DFT results

| Crystal | Symmetry | System | Functional | Remark | Result | observed |
|---|---|---|---|---|---|---|
| Na2BeGeP2 | P3m1, No. 156 | - | hybrid DFT (HSE06) | - | ΔEf -0.4 eV/atom | - |
| YMnO3 | P63cm | - | r2SCAN+U | - | ΔEf -3.0 eV/atom | - |
| BaPdS2 | Cmcm, No. 63 | - | r2SCAN+rVV10 and r2SCAN | - | ν of the strongest IR band 273 cm^-1; absolute infrared intensity of the most intense band 223 km/mol; total infrared intensity 872 km/mol; highest polar LO phonon frequency 334 cm^-1 | - |
| Tl2AsBi | I-42d | +1.2% biaxial strain in the (110) plane | DFT-PBEsol | - | V/N 35 A^3/atom | - |
| SrZrO3 (strontium zirconate) | C2/m, No. 12 | - | DFT (r2SCAN) | - | energy above the ground-state hull 109 meV/atom; cohesive energy Ec 6.69 eV/atom; ρ 4.91 g cm⁻³ | SrZrO3 (Pnma): density = 5.48 g/cm³ |
| MgCd3HgO5 | P1, No. 1 | - | MACE-MPA-0 (machine-learned potential) | - | V/N 16 A^3/atom | - |
| SmPtGe | Pnma | - | DFT (r2SCAN) | - | principal component of the electric field gradient at the germanium site 6.74 ×10²¹ V/m²; asymmetry parameter of the electric field gradient at Ge 0.07; absolute value of the nuclear quadrupole coupling constant of germanium 31.9 MHz; highest pure quadrupole resonance frequency of germanium 5.32 MHz | - |
| CaRhSi | P4/nmm, No. 129 | indium on the silicon site, 1 in 8 | BEEF-vdW | - | DOS near EF (about ±0.4 eV) 0.536 states/eV per atom | - |
| CaMg2MoN4 | Pmn21, No. 31 | - | DFT (r2SCAN) | - | highest electromechanical coupling k² in the thickness-shear mode 13.5 %; maximum e31,f of a clamped film 1.38 C m⁻²; maximum thin-film energy harvesting figure of merit 17.0 GPa | - |
| KNaCu2Se2 | P-3m1 | - | DFT (r2SCAN) | - | energy above the ground-state hull 31 meV/atom; cohesive energy Ec 3.24 eV/atom; ρ 4.38 g cm⁻³ | - |
| ordered Cd0.5Zn0.5F2 | I41/a, No. 88 | - | DFT (r2SCAN) | - | occupation n_4d per Cd atom 10; mean energy of the filled cadmium 4d states measured from the valence band edge -4.57 eV; occupation n_3d per Zn atom 10; mean energy of the filled zinc 3d states measured from the valence band edge -2.45 eV; occupation n_2p per F atom 5.8; mean energy of the filled fluorine 2p states measured from the valence band edge -1.90 eV | - |
| Rh2IrPt | Pmmm, No. 47 | - | DFT (r2SCAN) | - | electronic density of states N(EF) with SO coupling 1.13 per eV per atom; cohesive energy with SOC 5.55 eV/atom | - |
| Zr2RuPd | P4/mmm, No. 123 | - | DFT (r2SCAN) | - | ρλ product along the least favorable axis 10.2 ×10⁻¹⁶ Ω m² | - |
| La2GaN3 | C2/c, No. 15 | gallium antisite on the nitrogen site, site 4e at 0 0.99 0.25, in equilibrium with the phases into which the crystal would decompose | r2SCAN with HSE06 band edges | further charges may be stable | E_f(q = +4, EF = E_VBM) -1.27 eV; E_f(q = +3, EF = E_VBM) 0.49 eV; E_f(q = +2, EF = E_VBM) 1.58 eV; E_f(q = +1, EF = E_VBM) 3.02 eV; E_f(q = 0, EF = E_VBM) 4.48 eV; E_f(q = -1, EF = E_VBM) 6.26 eV | - |
| TiWO5 | I-4, No. 82 | - | r2SCAN+U | without LO-TO splitting | top zone-centre optical mode 1013 cm^-1 | - |
| Ti13Ge3 | Pmm2, No. 25 | - | DFT (r2SCAN) | - | ρλ product along the least favorable axis 45.5 ×10⁻¹⁶ Ω m²; charge-current spin polarization Pj 5 % | - |
| Ca2Cd3Cu2 | C2/m | -1.6% biaxial strain in the (001) plane | PET-OMat-S (machine-learned potential) | - | V/N 22 A^3/atom | - |
| Fr3CuCl5 | I4/mcm, No. 140 | - | r2SCAN+rVV10 | - | energy above the ground-state hull 24 meV/atom; ρ 4.92 g cm⁻³; formation enthalpy with spin-orbit coupling -1.794 eV/atom | - |
| RbMnAs | P4/nmm, No. 129 | - | GW (G0W0 from r2SCAN) | - | calculated lowest direct bandgap 1.42 eV; calculated E_gap with SO coupling 1.37 eV; VBM quasiparticle weight Z 0.73; Z factor at the conduction band edge 0.77 | - |
| SrMgAgIn2 | Imm2, No. 44 | - | DFT (r2SCAN) | - | principal component of the electric field gradient at the strontium site 3.01 ×10²¹ V/m²; asymmetry parameter of the electric field gradient at Sr 0.21; absolute value of the nuclear quadrupole coupling constant of strontium 22.2 MHz; highest pure quadrupole resonance frequency of strontium 3.69 MHz; principal component of the electric field gradient at the magnesium site -0.35 ×10²¹ V/m²; asymmetry parameter of the electric field gradient at Mg 0.47 | - |
| ordered Ga0.75Al0.25As | P3m1, No. 156 | - | GFN1-xTB (tight binding) | - | lowest zone-centre optic mode frequency (negative when imaginary) 40.29 cm^-1 | - |
| C6H8N2O2S | P-1, No. 2 | - | r2SCAN+rVV10 | - | energy above the ground-state hull 224 meV/atom; cohesive energy Ec 4.63 eV/atom; ρ 1.63 g cm⁻³ | - |
| ZnScGaSe3Te | P1, No. 1 | - | DFT-PBEsol | - | ΘD (elastic) 165.8 K | - |
| Hf2Pd2LiAg | Amm2, No. 38 | - | hybrid DFT (HSE06) | - | DOS near EF (about ±0.2 eV) 0.272 states/eV per atom; arithmetic mean of the Voigt and Reuss shear moduli 55.36 GPa; aggregate Young's modulus Y (VRH) 144.2 GPa; Poisson's ratio from the Hill-averaged bulk and shear moduli 0.302; longitudinal wave speed cL in a polycrystal 4.222 km s⁻¹; polycrystalline transverse sound velocity 2.248 km s⁻¹ | - |
| Zn3BeS4 | I-42m | bands: hse06, direction: fastest, kelvin: 300, field: 100, length: 50 | ensemble Monte Carlo (on r2SCAN's valleys corrected by HSE06) | - | peak electron drift velocity 1.61 10⁷ cm/s; electric field to reach 90% of the maximum electron drift velocity 66 kV/cm; drop in electron drift velocity from its peak to its value at twice the peak field 18 %; electron drift velocity under an applied field of 100 kV/cm 1.60 10⁷ cm/s; average carrier energy for electrons under a 100 kV/cm applied field 0.249 eV; mean electron velocity over the first 50 nm of travel (E = 100 kV/cm) 1.71 10⁷ cm/s | - |
| Hf4Zn2In5 | P2/m, No. 10 | - | DFT (r2SCAN) | - | Drude plasma frequency 2.46 eV; RMS Fermi velocity 4.24 ×10⁵ m/s; product of resistivity and mean free path 37.1 ×10⁻¹⁶ Ω m²; ħω_p,min 1.79 eV; largest intraband plasma frequency 3.05 eV; product of resistivity and electron mean free path along the most favourable axis 25.5 ×10⁻¹⁶ Ω m² | - |
| Sc2BiSb | P63/mmc | - | r2SCAN+rVV10 | - | DOS at EF 0.19 per eV per atom | - |
| FeIrB | Fdd2 | - | r2SCAN+SOC | - | spin part of the magnetisation 0.97 T | - |
| Tb(HCO2)3 | R3m | - | DFT (r2SCAN) | 4f levels left out | energy above the ground-state hull 128 meV/atom; ρ 3.96 g cm⁻³ | - |
| amorphous Al0.54Si0.46O1.6N0.08 | - | - | a learned potential | - | mass density 2.589 g cm⁻³; number density of atoms 77.126 atoms/nm³; mean cation co-ordination number 4.168 | - |
| DyWB4 | Pbam, No. 55 | - | G0W0 from HSE06 | 4f levels left out | min. Eg^dir (G0W0, HSE06 start) 0.58 eV; minimum direct gap minus fundamental gap (G0W0 on HSE06) 0.15 eV | - |
| film of PtIn2 (110) [Fm-3m] on Bi2Al4O9 (010) [Pbam] | - | - | r2SCAN+rVV10 | - | minimum interfacial distance 2.25 Å; interfacial dipole energy 0.883 eV | - |